DFT results

- indium titanium oxide (In2Ti2O7) in #12, native Ti interstitial: r²SCAN with HSE06 band edges emission bandwidth at 300 K for hole capture by a center of charge +3 0.69 eV
- trigonal SbI3: r²SCAN0 theoretical VBM–CBM gap 3.81 eV; vs expt.: band gap 2.2 eV